When triclinic KAg₂SbS₃ in P1̄, No. 2 is calculated with r²SCAN, the potassium 3p occupation number per atom is 6.0, the potassium 3p band centre (filled states only, valence band top at zero) is -13.73 eV, the silver 4d occupation number per atom is 9.8, the silver 4d band centre (filled states only, valence band top at zero) is -3.32 eV, the antimony 5s occupation number per atom is 1.7 and the antimony 5s band centre (filled states only, valence band top at zero) is -8.86 eV.
When monoclinic Al₄(P₂S₆)₃ in C2, No. 5 is calculated with DD-r2SCANH, the calculated energy band gap is 3.67 eV.
When monoclinic CoCu₂Al₄ in C2/m, No. 12 is calculated with MACE-MPA-0 (machine-learned potential) (remark: without LO-TO splitting), the highest phonon wavenumber at q = 0 (without LO–TO splitting) is 364 cm-1.
When 4H-Ge (uniaxially strained by -2.4% along [112̄0], zero transverse strain) is calculated with GGA-PBEsol, the lowest ω_opt(Γ) (< 0 if imaginary) is 45.43 cm-1.
When Sr3PdSn3 in C2/m is calculated with r²SCAN, the principal EFG component V_zz at the Pd site is 5.88 ×10²¹ V/m², the Pd-site field-gradient asymmetry parameter is 0.20, the abs(C_Q) for Pd is 93.8 MHz and the highest zero-field quadrupole resonance frequency of the Pd nuclei is 27.9 MHz.
When monoclinic AlGa₃CO₄ in Cc, No. 9 is calculated with LDA, the effective mass of electrons is 0.31 mₑ.
When CaZnAg4 in F-43m is calculated with GGA-PBEsol, the lowest ω_opt(Γ) (< 0 if imaginary) is 30.00 cm-1.
We ran r²SCAN on TiCrB4 in P6/mmm (no spin) and found that its B_0 is 282 GPa.
When tetragonal Ni₅AlSi in P4/mmm, No. 123 is calculated with r²SCAN, the interband contribution to ε_2 at 3 eV is 9.2 and the interband contribution to ε_2 at 5 eV is 7.3.
When La14AlSn in P4/mmm is calculated with r²SCAN, the cell volume per atom is 34.5 Å^3/atom.
When holes in triclinic Ba₂ZnSc(BO₃)₃ in P1̄, No. 2 is calculated with HSE06+SOC (remark: The holes are so heavy that they may hop rather than move in bands, which the calculation assumes), the thermoelectric power at 300 K and a carrier density of 1e+18 cm⁻³ is 756 μV K⁻¹, the thermoelectric power at 300 K and a carrier density of 1e+19 cm⁻³ is 557 μV K⁻¹, the thermoelectric power at 300 K and a carrier density of 1e+20 cm⁻³ is 358 μV K⁻¹ and the thermoelectric power at 300 K and a carrier density of 1e+21 cm⁻³ is 156 μV K⁻¹.
When cubic ZrIrBi in F4̄3m, No. 216 is calculated with r²SCAN, the 1D u_rms(Zr) at 298 K is 0.064 angstrom, the 1D u_rms(Ir) at 298 K is 0.065 angstrom and the 1D u_rms(Bi) at 298 K is 0.066 angstrom.
We ran r²SCAN on P2-type NaCoO₂ and found that its conduction-band density of states effective mass is 4.19 mₑ, its hole DOS mass is 12.72 mₑ, its minimum energy separation to the next conduction band for states near the CBM is 0.20 eV, its lightest principal electron mass is 1.12 mₑ, its heaviest principal electron mass is 1.74 mₑ and its energy separation between the CBM and the opposite-spin conduction band edge is 0.00 eV.
When rhombohedral RbSrCaO₆I in R3, No. 146 is calculated with r2SCAN+D4, the cell volume per atom is 16.0 Å^3/atom.
When monoclinic AgMgZnF₆ in C2/c, No. 15 (at T = 300 K) is calculated with r²SCAN, the lattice contribution to the thermal conductivity is 3.2 W/m-K, the isotopically pure κ_ph is 3.2 W/m-K, the phonon thermal conductivity κ_ph in grains of size 100 nm is 2.6 W/m-K, the thermal diffusivity due to phonons is 1.1 mm²/s, the constant-volume heat capacity is 2.85 MJ/(m³ K) and the anharmonic linewidth/frequency (heat-capacity-weighted, %) is 3.0.
We ran HSE on NiCl2·2H2O in C2/m and found that its calculated E_g (direct) is 4.69 eV.
We ran r²SCAN on Zr3Rh2PtZn3 in P-62m and found that its absorption cross section per particle volume (C_abs/V) for a small sphere immersed in water, 400 to 700 nm is 13 μm²/μm³ and its absorption cross section per particle volume (C_abs/V) for a small sphere immersed in water, 700 to 1350 nm is 5.7 μm²/μm³.
We ran r²SCAN on tetragonal VN in I4₁md, No. 109 and found that its calculated energy band gap is 0.10 eV. Measurements on VN (NaCl type, Fm-3m) find a band gap of 0 eV (a metal, no gap).
When the (111) surface of Co3Pd in Pm-3m (8.3 Å film) is calculated with EAM (force field), the surface energy γ is 1.78 J/m².
We ran r²SCAN on tetragonal Ca₃AsBrCl₂ in P4/mmm, No. 123 (same cell size and shape as Ca₃SbBrCl₂) (remark: without LO-TO splitting) and found that its highest phonon wavenumber at q = 0 (without LO–TO splitting) is 199 cm-1.
When non-crystalline Zr₂₂.₈Al₇.₆Ti₄.₂O₆₅.₄ is calculated with r2SCAN+rVV10 (remark: a learned potential made the glass), the density ρ is 4.92 g/cc.
We ran LDA on monoclinic SnReS₄ in C2/m, No. 12 (under 4 GPa) and found that its net spin moment is 0.00 μ_B/atom.
When a (100)-oriented orthorhombic Ru₃Ir surface in Pmmn, No. 59 (d_slab = 8.5 Å) is calculated with MS-B86bl, the surface energy γ is 2.86 J/m².
When Ba6AsTe2At3 in C2/m is calculated with r2SCAN+rVV10, the barium 5p occupation number per atom is 5.9, the E_F-referenced center of mass of the occupied Ba 5p partial DOS is -15.00 eV, the arsenic 4s occupation number per atom is 1.8, the E_F-referenced center of mass of the occupied As 4s partial DOS is -10.21 eV, the arsenic 4p occupation number per atom is 5.0 and the E_F-referenced center of mass of the occupied As 4p partial DOS is -2.30 eV.
When rhombohedral Ca₂Zn₂As₂Te in R3̄m, No. 166 is calculated with HSE06+D3, the calculated E_g (direct) is 1.28 eV, the calculated band-gap energy (incl. SOC) is 1.10 eV, the density ρ is 5.10 g/cc and the energy above the convex hull of competing phases is 18 meV atom⁻¹.
When Fm3̄m NdSe(100) on Cmcm BaZnOS(010) is calculated with r2SCAN+rVV10, the shortest nearest-neighbor distance across the interface is 2.95 angstrom and the interfacial dipole energy is -0.59 eV.
We ran r²SCAN on chalcopyrite TlCuS₂ in I4̄2d, No. 122 and found that its principal EFG component V_zz at the Tl site is 3.33 ×10²¹ V/m², its Tl-site field-gradient asymmetry parameter is 0.00, its principal EFG component V_zz at the Cu site is 0.11 ×10²¹ V/m², its Cu-site field-gradient asymmetry parameter is 0.00, its abs(C_Q) for Cu is 0.609 MHz and its highest zero-field quadrupole resonance frequency of the Cu nuclei is 0.304 MHz.
When orthorhombic YAlO₃ in Pmc2₁, No. 26 is calculated with r2SCAN+D3(BJ)-ATM, the effective mass of electrons is 0.87 mₑ.
We ran GGA-PBEsol on CdMoIr2 in P4/mmm and found that its lowest ω_opt(Γ) (< 0 if imaginary) is 102.5 cm-1.
We ran r2SCAN+rVV10 on tetragonal Ac₂C₂N in P4/nmm, No. 129 and found that its calculated energy band gap is 0.00 eV.
When tetragonal CaTiIr₂Si in I4̄m2, No. 119 is calculated with r²SCAN, the optical dielectric constant (real part, 633 nm) is 6.1 and the imaginary part of the relative permittivity at 633 nm is 10.
When KBaAg2Te4 in I4mm is calculated with r2SCAN+rVV10, the g(E_F) is 0.24 per eV per atom.